Computed values

[r²SCAN] Ti3Bi (space group Pm-3n): shortest Ti–Ti bond length = 2.66 Å, Ti–Bi nearest-neighbor distance = 2.97 Å
[r2SCAN+rVV10] Na3LiNp2Te6 (space group C2/m): Np–Te nearest-neighbor distance = 3.05 Å, Li–Te nearest-neighbor distance = 3.11 Å, Na–Te nearest-neighbor distance = 3.17 Å